Simulation summary

crystal  space group  functional  remark  result
RbReO3Cl  P21/m  MACE-MPA-0 (machine-learned potential)  doubtful: it relaxed to a cell whose proportions differ from the given one's by over 8%  unit cell volume (12 atoms) 279.4 Å³; volume per atom 23.28 Å³
monoclinic NiPtPd8Bi2  C2/m  DFT (PBEsol)  -  unit cell volume (Z = 2) 377.2 Å³
monoclinic AgAl2O(BO3)2  C2  DFT (r2SCAN)  -  unit cell volume (24 atoms) 306.7 Å³; volume per atom 12.78 Å³
monoclinic Cd7S2Se2Te3  C2/m  DFT (r2SCAN)  -  unit cell volume 686.3 Å³; number of atoms in the cell 28